First-principles data

r2SCAN+SOC predicts that Fe2CuAl (I4/mmm, no. 139) has an orbital moment of Cu for c-axis magnetisation of 0.005 Bohr magnetons and an orbital contribution to the Cu magnetic moment with spins oriented along the a axis of 0.006 Bohr magnetons.
r2SCAN+SOC gives Na3Ti2VSe6 (C2/m, no. 12) a Ti orbital moment for magnetization along [3 0 −4] of -0.002 Bohr magnetons, a V orbital moment for magnetization along [3 0 −4] of -0.023 Bohr magnetons, an orbital moment μ_L of Ti for b-axis magnetisation of -0.014 Bohr magnetons and an orbital moment μ_L of V for b-axis magnetisation of -0.015 Bohr magnetons.
r2SCAN+SOC predicts that Mn2Si2O7 (C2/m) has a Mn orbital moment for magnetization along [3 0 −4] of -0.026 Bohr magnetons.
r2SCAN+SOC gives W4FeIr5 (P4/mmm) a Fe orbital moment for magnetization along [110] of 0.093 Bohr magnetons.
r2SCAN+SOC predicts that Ca2FeIr4Si3 (P-4m2) has an orbital moment of Fe for c-axis magnetisation of 0.053 Bohr magnetons and an orbital contribution to the Fe magnetic moment with spins oriented along the a axis of 0.054 Bohr magnetons.
r2SCAN+SOC predicts that Hf3VZn8 (R3m, no. 160) has an orbital contribution to the V magnetic moment with spins oriented along the a axis of -0.071 Bohr magnetons.
r2SCAN+SOC gives Mn3NiRh4 (Pmmm, no. 47) an orbital moment μ_L of Ni for b-axis magnetisation of 0.042 Bohr magnetons.
r2SCAN+SOC gives CaCoN (P4/mmm) an orbital moment of Co for c-axis magnetisation of 0.022 Bohr magnetons and an orbital contribution to the Co magnetic moment with spins oriented along the a axis of 0.061 Bohr magnetons.
r2SCAN+SOC gives MoFeB (Cmcm) an orbital moment of Mo for c-axis magnetisation of 0.002 Bohr magnetons and an orbital contribution to the Mo magnetic moment with spins oriented along the a axis of 0.002 Bohr magnetons.
r2SCAN+SOC gives CrRh4Ir (Cmmm) an orbital moment μ_L of Cr for b-axis magnetisation of 0.044 Bohr magnetons.
r2SCAN+SOC gives Ti3CoAl3Si2 (P-62m, no. 189) an orbital moment of Ti for c-axis magnetisation of -0.003 Bohr magnetons, an orbital contribution to the Ti magnetic moment with spins oriented along the a axis of -0.003 Bohr magnetons and an orbital contribution to the Co magnetic moment with spins oriented along the a axis of 0.029 Bohr magnetons.